Calculated properties

We ran r²SCAN on Ti<sub>3</sub>B<sub>4</sub>C (R-3m) and found that its density is 4.62 g/cm³, its energy above competing phases is 8 meV/atom, its cohesive energy is 6.88 eV/atom and its states at Fermi level is 0.11 per eV per atom. We ran r²SCAN on Au<sub>4</sub>Zn<sub>3</sub>Al<sub>5</sub> (P-43m) and found that its density is 8.55 g/cm³, its energy above competing phases is 27 meV/atom, its cohesive energy is 3.35 eV/atom and its states at Fermi level is 0.34 per eV per atom. We ran GGA-PBEsol on Al2N (I41/amd) and found that its resistivity times mean free path, ρλ (along c) is 20.91 10⁻¹⁶ Ω m². We ran GGA-PBE on CsBiTe2 (R-3m) and found that its density is 5.88 g/cm³ and its cohesive energy is 2.65 eV/atom. We ran AM05 on LiAg<sub>2</sub>Ge (Fm-3m) and found that its density of states within about 0.2 eV of the Fermi level is 0.241 states/eV per atom and its mean Fermi velocity is 10.46 10⁵ m/s. When CoCuGa<sub>2</sub> (Fm-3m) (keeping the CoCuAl<sub>2</sub> lattice) is calculated with PW91, the calculated band gap is 0.00 eV. We ran GGA-PBEsol on RhRu<sub>3</sub> (P-6m2) and found that its volume is 13.4 Å³/atom. We ran HSE on Li<sub>5</sub>VOF<sub>5</sub> (P4/mmm) and found that its calculated least direct gap is 3.87 eV and its density is 3.13 g/cm³.